r2SCAN+D4 gives monoclinic SiI2ClF5 (Cm, No. 8) a net magnetic moment μ of 0.00 Bohr magnetons per atom.
r²SCAN gives orthorhombic ReFeP (Pnma, No. 62) a formation enthalpy of -0.27 eV/atom.
r2SCAN+U gives orthorhombic CeMoO3 (Pnma, No. 62) a theoretical density of 7.10 g/cc and an E_hull (compound itself excluded from the hull) of -41 meV atom⁻¹.
r²SCAN predicts that monoclinic CrRuP4 (P2/m, No. 10) has a cell volume per atom of 14.8 A^3/atom.
HSE06 predicts that RbInO2 (R-3m) has a calculated energy band gap of 3.63 eV.
LDA gives a free-standing 2D crystal of rhombohedral C (R-3m, No. 166) (3L) a cleaving energy of 0.18 J m-2.
r2SCAN+rVV10 predicts that orthorhombic LiBaBiTe (Imm2, No. 44) has a theoretical density of 6.28 g/cc, a cohesion energy of 3.52 eV/atom and a DOS at E_F of 0.049 per eV per atom.
r²SCAN gives cubic YScMn4 (F-43m, No. 216) a net magnetic moment μ of 0.00 Bohr magnetons per atom.